PET-OMat-S (machine-learned potential) run on DyNi2Si2 in I4/mmm finished: volume of the conventional unit cell = 149.1 Å³, number of atoms in the cell = 10
HSEsol run on cadmium dolomite (CdMgC2O6) finished: volume of the conventional unit cell (hexagonal axes) = 303.2 Å³, number of formula units Z = 3
HSEsol run on ferrous orthosilicate olivine finished: volume of the conventional unit cell = 298.5 Å³, number of formula units Z = 4
optB86b-vdW run on B2 rhodium aluminide finished: unit-cell volume (Z = 1) = 26.68 Å³